DFT results

crystal & space group & method & coefficient of the T-linear term in the electronic heat capacity [mJ/(mol K²)] \\
\hline
Ti3O4 & #69 & PBEsol+DMFT & 6.426 \\
CoPdAgIn & #47 & PBEsol+DMFT & 125.76 \\
Sc3Ni2Hg & #123 & PBEsol+DMFT & 12.708 \\
Sc3NiZn2 & #123 & PBEsol+DMFT & 10.848 \\